Within r2SCAN, Y<sub>2</sub>MgIn [No. 123] is found to have an Y 4d contribution to N(E<sub>F</sub>) in states per eV per Y atom of 1.12, an In 5s contribution to N(E<sub>F</sub>) in states per eV per In atom of 0.007 and an In 5p contribution to N(E<sub>F</sub>) in states per eV per In atom of 0.24. Within r2SCAN, Mg<sub>7</sub>Al<sub>3</sub> [No. 12] is found to have an Al 3p contribution to N(E<sub>F</sub>) in states per eV per Al atom of 0.51. La<sub>2</sub>GaGe<sub>3</sub> [No. 25] was studied in r2SCAN, where its La 5d contribution to N(E<sub>F</sub>) in states per eV per La atom equals 0.50, its La 4f contribution to N(E<sub>F</sub>) in states per eV per La atom equals 0.16, its Ga 4s contribution to N(E<sub>F</sub>) in states per eV per Ga atom equals 0.076, its Ga 4p contribution to N(E<sub>F</sub>) in states per eV per Ga atom equals 0.23, its Ge 4s contribution to N(E<sub>F</sub>) in states per eV per Ge atom equals 0.12 and its Ge 4p contribution to N(E<sub>F</sub>) in states per eV per Ge atom equals 0.30. Y5Cr2C7 [Cmmm] was studied in r2SCAN, where its Y 4d contribution to N(E<sub>F</sub>) in states per eV per Y atom equals 0.31, its Cr 3d contribution to N(E<sub>F</sub>) in states per eV per Cr atom equals 0.70 and its C 2p contribution to N(E<sub>F</sub>) in states per eV per C atom equals 0.086. Within r2SCAN, MgIn<sub>15</sub>Sn<sub>4</sub> [No. 123] is found to have an In 5s contribution to N(E<sub>F</sub>) in states per eV per In atom of 0.13, an In 5p contribution to N(E<sub>F</sub>) in states per eV per In atom of 0.29, a Sn 5s contribution to N(E<sub>F</sub>) in states per eV per Sn atom of 0.083 and a Sn 5p contribution to N(E<sub>F</sub>) in states per eV per Sn atom of 0.47. Within r2SCAN, Ca<sub>2</sub>MgAu<sub>3</sub>Ga<sub>4</sub> [No. 115] is found to have a Ca 3d contribution to N(E<sub>F</sub>) in states per eV per Ca atom of 0.41, an Au 5d contribution to N(E<sub>F</sub>) in states per eV per Au atom of 0.11, a Ga 4s contribution to N(E<sub>F</sub>) in states per eV per Ga atom of 0.052 and a Ga 4p contribution to N(E<sub>F</sub>) in states per eV per Ga atom of 0.65. ScTi<sub>2</sub>GaN [No. 123] was studied in r2SCAN, where its Sc 3d contribution to N(E<sub>F</sub>) in states per eV per Sc atom equals 0.59, its Ti 3d contribution to N(E<sub>F</sub>) in states per eV per Ti atom equals 1.17, its Ga 4s contribution to N(E<sub>F</sub>) in states per eV per Ga atom equals 0.007, its Ga 4p contribution to N(E<sub>F</sub>) in states per eV per Ga atom equals 0.082 and its N 2p contribution to N(E<sub>F</sub>) in states per eV per N atom equals 0.049. Y8Rh5C12 [C2/m] was studied in r2SCAN, where its Y 4d contribution to N(E<sub>F</sub>) in states per eV per Y atom equals 0.24, its Rh 4d contribution to N(E<sub>F</sub>) in states per eV per Rh atom equals 0.23 and its C 2p contribution to N(E<sub>F</sub>) in states per eV per C atom equals 0.11.